Computed values

r²SCAN+rVV10 run on double perovskite Cs2BiCuCl6 (Fm-3m) finished: shear modulus μ = 12 GPa, elastic modulus (E) = 34 GPa
DFT (PBE) run on tetragonal Pa₂Ga (I4/mcm) finished: ħω_p (minimum over directions) = 3.10 eV, largest principal value of the plasma frequency tensor = 4.29 eV, √⟨v_F²⟩ = 2.17 10⁵ m/s, ρλ product = 9.6 10⁻¹⁶ Ω m², ρ × λ (best axis) = 7.1 10⁻¹⁶ Ω m², ρλ figure of merit along the least favorable axis = 11.6 10⁻¹⁶ Ω m²
PET-OMAD, quasi-harmonic to first order (on a structure that the potential relaxed and DFT didn't) run on cubic TaOsSb (F4̄3m) finished: mean linear thermal expansivity at room temperature calculated with a machine-learned force field (MLFF) = 5.5 ×10⁻⁶ K⁻¹, mean linear thermal expansion coefficient from 300 to 1000 K predicted by a machine-learning potential = 5.7 ×10⁻⁶ K⁻¹, Grüneisen γ (300 K, ML potential) = 1.56, linear thermal expansion coefficient along the a axis at room temperature from a machine-learning potential = 5.5 ×10⁻⁶ K⁻¹, linear thermal expansion coefficient along the b axis at room temperature from a machine-learned potential = 5.5 ×10⁻⁶ K⁻¹, MLIP-predicted c-axis CTE at room temperature = 5.5 ×10⁻⁶ K⁻¹
r²SCAN+rVV10 run on rhombohedral TlO (R3̄m) finished: theoretical density = 11.20 g/cm3, energy above the lowest-energy combination of other phases = 27 meV/atom, cohesive energy E_c = 3.37 eV/atom
DFT-LDA run on SiSn (P-6m2) finished: calculated bandgap = 0.29 eV
RPBE run on rhombohedral BaSrMnWO₆ (R3̄m), (2,2) superlattice finished: largest local spin magnetic moment μ_spin = 3.839 μB
r2SCAN meta-GGA run on monoclinic Na₂CrCl₄ (P2₁/c) finished: theoretical density = 2.53 g/cm3, energy above the lowest-energy combination of other phases = 5 meV/atom, cohesive energy E_c = 3.34 eV/atom
r2SCAN meta-GGA run on hexagonal YNiAs (P6₃/mmc) finished: theoretical density = 6.80 g/cm3, cohesive energy E_c = 5.05 eV/atom, density of states at the Fermi energy = 0.44 per eV per atom
PW91 run on cubic TiSi (Fm3̄m) finished: near-Fermi-level density of states (DOS, window half-width ≈ 0.2 eV) = 0.299 states/eV per atom, ⟨v_F⟩ = 3.415 10⁵ m/s
the RPA on the volume (on PBEsol's orbitals) run on monoclinic Na₃MgNbO₅ (C2/m) finished: V_0 (RPA) = 11.37 Å3/atom
DFT (PBE) run on cubic K₃VSe₄ (I4̄3m) finished: theoretical density = 3.10 g/cm3, energy above the lowest-energy combination of other phases = -95 meV/atom, cohesive energy E_c = 3.34 eV/atom
MS2 run on rhombohedral Hf₃CN (R3̄) finished: near-Fermi-level density of states (DOS, window half-width ≈ 0.4 eV) = 0.536 states/eV per atom